Computed values

r²SCAN+rVV10 predicts that BiAsO3 (space group P2_1/c, #14) has a vibrational contribution to the entropy at 50 K of 16.5 J/(mol K), a vibrational contribution to the entropy at 100 K of 43.5 J/(mol K), a vibrational contribution to the entropy at 200 K of 89.5 J/(mol K), a vibrational contribution to the entropy at 298 K of 126.0 J/(mol K), a vibrational contribution to the entropy at 600 K of 202.5 J/(mol K) and a vibrational contribution to the entropy at 1000 K of 263.5 J/(mol K).